Calculated properties

According to PBEsol, tungsten mononitride (WN) (P6_3/mmc) has a unit cell volume of 79.81 Å³ and a number of atoms in the cell of 8.

According to r²SCAN, CaTi(SO4)3 (R3c) has a unit cell volume (hexagonal axes, Z = 6) of 1489 Å³.